{"compound": "CsPbBr₃", "space_group": "R-3", "method": "HSEsol", "volume of the conventional unit cell (hexagonal axes) [Å³]": 1296, "number of atoms in the cell": 30}
{"compound": "Li3Co4O4F3", "space_group": "I4/mmm", "method": "PET-OMat-S (machine-learned potential)", "volume of the conventional unit cell (Z = 2) [Å³]": 263.4}
{"compound": "tetragonal SiS₂", "space_group": "I-42d", "method": "r2SCAN+D3(BJ)", "volume of the conventional unit cell [Å³]": 258.3, "number of atoms in the cell": 12}
{"compound": "AgInSe₂", "space_group": "Pna2₁", "method": "GGA-PBEsol", "volume of the conventional unit cell (Z = 4) [Å³]": 437.2}
{"compound": "NiZnAs", "space_group": "F-43m", "method": "r2SCAN+rVV10", "volume of the conventional unit cell (Z = 4) [Å³]": 174.8}
{"compound": "Na₂LiPt₃", "space_group": "P6₃/mmc", "method": "r²SCAN", "volume of the conventional unit cell (Z = 2) [Å³]": 207.0, "volume per atom [Å³]": 17.25}
{"compound": "Pb₂ScNbO₆", "space_group": "Pmm2", "method": "MACE-MPA-0 (machine-learned potential)", "volume of the conventional unit cell (Z = 1) [Å³]": 144.9, "volume per atom [Å³]": 14.49}
{"compound": "LaY2P3", "space_group": "C2/m", "method": "r2SCAN+rVV10", "volume of the conventional unit cell [Å³]": 584.4, "number of formula units Z": 4}
{"compound": "MnAgZnIn", "space_group": "P4mm", "method": "GGA-PBEsol", "remark": "doubtful: it relaxed to a cell whose proportions differ from the given one's by over 8%", "volume of the conventional unit cell [Å³]": 63.69, "number of atoms in the cell": 4}
{"compound": "hematophanite-type Pb₄Fe₃O₈Br", "method": "r2SCAN+U", "volume of the conventional unit cell (Z = 1) [Å³]": 242.2}
{"compound": "RuSe2", "space_group": "P42/mnm", "method": "r²SCAN", "volume of the conventional unit cell [Å³]": 121.8, "number of formula units Z": 2}
{"compound": "Pb2SnSTe2", "space_group": "P-3m1", "method": "SevenNet-l3i5 (machine-learned potential)", "volume of the conventional unit cell (Z = 1) [Å³]": 190.0}
{"compound": "Ti₂MoB₂", "space_group": "P4/mbm", "method": "rev-vdW-DF2", "volume of the conventional unit cell [Å³]": 113.9, "number of formula units Z": 2}
{"compound": "Al2SiS", "space_group": "I-42d", "method": "MS2", "volume of the conventional unit cell (16 atoms) [Å³]": 345.6, "volume per atom [Å³]": 21.60}
{"compound": "Cu2InFeSe4", "space_group": "I-42m", "method": "GGA-PBEsol", "volume of the conventional unit cell (16 atoms) [Å³]": 353.1}
{"compound": "MgAl₂Si₂", "space_group": "P-3m1", "method": "r²SCAN", "volume of the conventional unit cell (5 atoms) [Å³]": 95.40}